Computed values

| crystal | space group | system | functional | remark | result |
|---|---|---|---|---|---|
| CsRbNbCl6 | P-31c | - | r2SCAN+rVV10 | - | net spin moment 0.11 μ_B/atom |
| SbGaO3 | Pcca | - | r2SCAN+D3(BJ)-ATM | - | lowest zone-center optical phonon frequency (negative if imaginary) -103.2 cm⁻¹; ⟨ε∞⟩ 4.717; n_avg (long-wavelength limit, mean over directions) 2.172 |
| BaSi4O9 | P321 | at 600 K | r²SCAN | - | a-axis lattice thermal conductivity of a single 100 nm grain 2.0 W/mK; lattice thermal conductivity along the b axis within a single 100 nm grain 2.0 W/mK; lattice contribution to the thermal conductivity along c within one grain of size 100 nm 5.6 W/mK |
| TaCoB2 (tantalum cobalt boride) | Pnma | (101) face, outermost layer 2 Co, subsurface 2 B | r²SCAN | - | isotropic part of the surface stress tensor (positive for tension) 4.6 N/m |
| Ag2CuGeS4 | I-4 | - | HSE | without LO-TO splitting | maximum zone-center phonon frequency (no LO-TO splitting) 373 cm⁻¹ |
| Ti4CuN2 (titanium copper nitride) | Cmcm | - | r²SCAN | - | minimum Ti–N interatomic distance 2.06 Å; minimum Ti–Cu interatomic distance 2.49 Å |
| Fm-3m NaCl(100) on I41/a BaWO4(001) | - | - | r2SCAN+rVV10 | - | ideal work of separation 0.615 J/m^2; d_min (film–substrate) 2.29 Å; interface dipole Δ -0.313 eV |
| ScZr4As5 (scandium zirconium arsenide) | Immm | - | r²SCAN | - | minimum Zr–As interatomic distance 2.71 Å; minimum Sc–As interatomic distance 2.72 Å |
| Fe3Ga2Al6 | P-1 | - | r²SCAN | - | modulus of rigidity 81 GPa; modulus of elasticity in tension 195 GPa |
| ordered PuAs0.75P0.25 | Pm-3m | +1.5% biaxial strain in the (001) plane | GGA-PBEsol | - | net spin moment 2.49 μ_B/atom |
| SrZn2GaAl | I4mm | - | r²SCAN | - | modulus of rigidity 36.9 GPa; modulus of elasticity in tension 91.6 GPa; Poisson's ratio σ 0.24; ρ 5.10 g cm⁻³; K 58.8 GPa; universal anisotropy 0.25 |
| Mn3CoB4 (manganese cobalt boride) | Pm | (100) face, outermost layer CoB, subsurface MnB | r²SCAN | - | electron work function 4.92 eV |